formula  space group  system  functional  result
hexagonal Al2Cu4HfSr  P-6m2  -  r²SCAN  D(E_F) with spin-orbit interaction 0.37 per eV per atom
trigonal Mo3WSe4S4  P3m1  at 300 K  r2SCAN+rVV10  a-axis phonon thermal conductivity κ_ph 69 W m-1 K-1; b-axis lattice thermal conductivity 69 W m-1 K-1; κ_ph ∥ c 1.0 W m-1 K-1